rhombohedral Pt₃IrS₈ (R3̄m, No. 166); r2SCAN+rVV10; 11 component of the elastic stiffness tensor in Voigt notation 175 GPa; 12 component of the elastic stiffness tensor in Voigt notation 70.8 GPa; 13 component of the elastic stiffness tensor in Voigt notation 22.7 GPa; 33 component of the elastic stiffness tensor in Voigt notation 49.6 GPa; 44 component of the elastic stiffness tensor in Voigt notation 7.2 GPa; 14 component of the elastic stiffness tensor in Voigt notation -0.4 GPa
B20-type manganese monogermanide; r²SCAN; 11 component of the elastic stiffness tensor in Voigt notation 160 GPa; 12 component of the elastic stiffness tensor in Voigt notation 36.9 GPa; 44 component of the elastic stiffness tensor in Voigt notation 54.7 GPa